{"compound": "Hf4CN3", "space_group": "R-3m, No. 166", "system": "compare: mixture", "method": "PBEsol against the same mixture relaxed again", "energy above the competing phase assemblage at the GGA-PBEsol level [meV/atom]": 14}